Simulation summary

HSE06 hybrid DFT run on CaIrF6 in C2/m finished: calculated band gap = 2.19 eV